{"formula": "C15 CaAl2", "sg": "Fd-3m", "case": "(311) surface", "xc": "DFT-r2SCAN", "surface energy [J/m2]": 0.98}
{"formula": "Fe3Ca3N5(10-1)", "sg": "P-1", "case": "top layer Ca, then Fe", "xc": "DFT-r2SCAN", "surface energy [J/m2]": 0.95}
{"formula": "SnIn2Rh2(10-10)", "sg": "P-3m1", "case": "slab thickness = 7.7 Å", "xc": "DFT-HSE06", "remark": "doubtful: it includes the strain energy of another functional's geometry", "surface energy [J/m2]": 1.37}
{"formula": "perovskite barium tin oxide(210)", "xc": "DFT-r2SCAN", "surface energy [J/m2]": 1.41}
{"formula": "LaLi2NaP2(11-20)", "sg": "P-3m1", "case": "slab thickness = 6.4 Å", "xc": "MS0", "remark": "doubtful: it includes the strain energy of another functional's geometry", "surface energy [J/m2]": 0.97}
{"formula": "GaInV6(113)", "sg": "P4/mmm", "xc": "DFT-r2SCAN", "surface energy [J/m2]": 2.25}
{"formula": "Ga2CuTe4(116)", "sg": "I-42m", "xc": "DFT-r2SCAN", "surface energy [J/m2]": 0.33}
{"formula": "Rh4TaMg3(011)", "sg": "Pmmm", "case": "top layer half a layer of MgRh, then MgRh and TaRh", "xc": "DFT-r2SCAN", "surface energy [J/m2]": 1.97}
{"formula": "Zr4N3(100)", "sg": "I4/mmm", "case": "slab thickness = 9.1 Å", "xc": "DFT-r2SCAN", "surface energy [J/m2]": 1.60}
{"formula": "Bi4ZnLa2(112)", "sg": "P-4m2", "xc": "DFT-r2SCAN", "surface energy [J/m2]": 0.64}
{"formula": "As2SeS2", "sg": "C2/m", "case": "(101) surface", "xc": "r²SCAN+rVV10", "surface energy [J/m2]": 0.23}
{"formula": "PtPdMn(116)", "sg": "I4/mmm", "xc": "DFT-r2SCAN", "surface energy [J/m2]": 1.61}